First-principles data

ordered Hf$_{0.5}$Zr$_{0.5}$O$_{2}$ [#7], ($\mathrm{Mg_{Hf}}$ + $\mathrm{W_{Hf}}$) complex, alloy with ordered site occupancy | r²SCAN (remark: the host may rearrange around Mg_Hf–W_Hf(+3); the host may rearrange around Mg_Hf(+1); a lower state of Mg_Hf(+1) may be missing) | binding energy of the complex (($\mathrm{Mg_{Hf}}$-$\mathrm{W_{Hf}}$)$^{3+}$ from $\mathrm{Mg_{Hf}}^{1+}$ + $\mathrm{W_{Hf}}^{2+}$, isolated defects minus complex) 0.21 eV